Computed values

- Ca2GeB2O7 [P-421m]: r²SCAN static dielectric constant 9.7